r²SCAN+rVV10 gives a (311)-oriented surface of B1 PbS an E$_{surf}$ of 0.48 J/m².